DFT results

| Crystal | Symmetry | Case | Functional | Remark | Result |
|---|---|---|---|---|---|
| Th3Tl5 | Cmcm | - | r2SCAN | - | compression modulus 76 GPa |
| Sc₃AgGa | Cmcm, #63 | - | r2SCAN | - | elastic stiffness C44 57.5 GPa; elastic stiffness C55 28.8 GPa; elastic stiffness C66 57.2 GPa |
| Sc2ZrIn | Pmmm | - | PET-OMat-S (machine-learned potential) | - | frequency of the lowest Γ-point optical mode (negative values denote imaginary frequencies) 92.39 1/cm |
| C₂H₅K₂NO₅S₂ | P2₁/c, #14 | - | HSE06 | - | calculated direct gap Eg^dir 5.64 eV; calculated fundamental gap including spin–orbit effects 5.59 eV |
| Tl₃AgMn₂Cl₉ | P3̄m1, #164 | - | r2SCAN+U+rVV10 | - | ρλ product along the least favorable axis 83.9 ×10⁻¹⁶ Ω m²; transport spin polarization 100 % |
| zirconium molybdate (ZrMo₂O₈) | Pmn2₁, #31 | +2% uniaxial strain along [010] | r2SCAN | - | static dielectric constant κ 11.5 |
| Ce2Ge3O9 | P-1 | - | HSE06 | - | calculated Eg 2.89 eV |
| C24H30Cl4N4O2 | P-1 | - | r2SCAN+rVV10 | - | enthalpy of formation -0.24 eV/atom |
| HoRh3C | Pm-3m | - | r2SCAN + spin-orbit coupling | The undoped crystal's own electrons and holes change the coefficient by 10 μV/K or more up to 10²⁰ per cm³ at 300 K, up to 10²¹ at 600 K and up to 10²¹ at 900 K, and the second set's often at heavier doping and lower temperature too. Those values, of which some even have their sign reversed, hang on the overlap, and on giving electrons and holes the same relaxation time. r2SCAN can close a real gap. In the DFT code and without spin-orbit coupling, HSE06 gives these bands no gap | σ/τ (undoped, 300 K) 76 ×10¹⁸ per Ω m s; σ/τ (undoped, 600 K) 78 ×10¹⁸ per Ω m s; σ/τ (undoped, 900 K) 85 ×10¹⁸ per Ω m s |
| K₂CdCr₂O₈·2H₂O(110) surface | P1̄, #2 | O termination above O and H, from the bulk band edges | r2SCAN | - | CBM depth below vacuum 4.33 eV |
| Pt₂Ge₅ | C2/c, #15 | - | r2SCAN | - | compression modulus 123 GPa |
| RhNbO4 | I41md | - | r2SCAN | - | frequency of the most intense IR-active phonon 425 1/cm; IR intensity of the most intense mode 1225 km/mol; total IR intensity 7360 km/mol; frequency of the highest polar LO mode 813 1/cm |